monoclinic intermetallic SrIrSn (C2/m, monoclinic) / r2SCAN / ε_2 at 0.5 eV excluding the intraband (Drude) term: 27 / ε_2 at 0.75 eV excluding the intraband (Drude) term: 25 / ε_2 at 1 eV excluding the intraband (Drude) term: 26 / ε_2 at 1.25 eV excluding the intraband (Drude) term: 18 / ε_2 at 1.5 eV excluding the intraband (Drude) term: 17 / ε_2 at 2 eV excluding the intraband (Drude) term: 17
orthorhombic intermetallic CoNi (Pnma, orthorhombic) / r2SCAN / ε_2 at 3 eV excluding the intraband (Drude) term: 13 / ε_2 at 5 eV excluding the intraband (Drude) term: 4.0
monoclinic yttrium copper phosphide (Y₂Cu₂P₃) (C2/m, monoclinic) / r2SCAN / ε_2 at 0.5 eV excluding the intraband (Drude) term: 7.7 / ε_2 at 0.75 eV excluding the intraband (Drude) term: 11 / ε_2 at 1 eV excluding the intraband (Drude) term: 15 / ε_2 at 1.25 eV excluding the intraband (Drude) term: 15 / ε_2 at 1.5 eV excluding the intraband (Drude) term: 13 / ε_2 at 2 eV excluding the intraband (Drude) term: 17
hexagonal lanthanum copper indium germanide (La₃CuIn₃Ge₂) (P6̄2m, hexagonal) / r2SCAN / ε_2 at 3 eV excluding the intraband (Drude) term: 16 / ε_2 at 5 eV excluding the intraband (Drude) term: 6.5